Computed values

AlBaOTi₂ (space group P4/nmm, no. 129) by DFT (r2SCAN) → cell volume (Z = 2) 185.0 Å³
Al₃Mn₄Ta (space group P4/mmm, no. 123) by DFT-PBEsol → conventional cell volume (Z = 1) 102.6 Å³, volume per atom 12.83 Å³